First-principles data

Q: What does LDA (VWN) give for orthorhombic CoNiCu₂ [Imm2]?
A: The density of states N(E) averaged over approximately EF ± 0.4 eV is 1.070 states/eV per atom, the spin polarization near the Fermi level is -56.45 % and the maximum spin magnetic moment on a single atom is 1.467 Bohr magnetons.

Task: estimate the r²SCAN+rVV10 result for tetragonal BaCdSb₂(105) [I4/mmm] (a half layer of Sb termination above Cd).
Answer: surface formation energy 0.57 J/m²

Q: What does r²SCAN give for the (110) surface of KBH4 [P42/nmc] (ending in 2 H over KB, from the bulk band edges)?
A: The surface electron affinity is 0.55 eV.

Task: estimate the r²SCAN result for CaLaSi3 [Cmcm].
Answer: ε1 at 633 nm -0.38 and dielectric loss factor ε″ at 633 nm wavelength 11

Q: What does r²SCAN give for PbCuAsF [P4/nmm]?
A: The volume per atom is 18.0 Å3/atom.

Q: What does r²SCAN give for Cs4AmO5 [I4]?
A: The Am–O nearest-neighbor distance is 1.99 Å and the Cs–O nearest-neighbor distance is 2.91 Å.

Q: What does r²SCAN + SOC give for cubic Fe₃Ir [Fm3̄m]?
A: The local orbital moment on Ir for spin quantisation along the a axis is 0.079 Bohr magnetons.

Task: estimate the r²SCAN result for CaBeTeO5 [C2/c].
Answer: splitting of the top two valence bands 0.27 eV

Q: What does r²SCAN give for rhombohedral Cs₂Sr(TeO₃)₂ [R3̄m]?
A: The electron occupation of the 5p subshell per cesium atom is 6.0, the cesium 5p band centre (filled states only, valence band top at zero) is -6.71 eV, the electron occupation of the 5s subshell per tellurium atom is 1.2, the tellurium 5s band centre (filled states only, valence band top at zero) is -7.83 eV, the electron occupation of the 5p subshell per tellurium atom is 2.1 and the tellurium 5p band centre (filled states only, valence band top at zero) is -3.62 eV.

Task: estimate the PBEsol+DMFT result for tetragonal ScCr₂Ge₂ [I4/mmm].
Answer: largest persistent d-electron local moment in the paramagnet 1.387 Bohr magnetons, largest instantaneous d-electron local moment 2.417 Bohr magnetons and quasiparticle mass renormalization 2.553

Q: What does r²SCAN+rVV10 give for K₂Pt(110) [Fm3̄m] covered by zinc sulfide (110) [F4̄3m]?
A: The work of separation is 0.868 J/m², the minimum distance across the interface d_min is 2.61 Å and the interfacial dipole energy is 2.42 eV.

Q: What does r²SCAN give for MgZr3N4 [I4/mmm]?
A: The mean on-site interatomic force constant (IFC) for Mg is 131 N/m, the mean on-site interatomic force constant (IFC) for Zr is 248 N/m and the mean on-site interatomic force constant (IFC) for N is 197 N/m.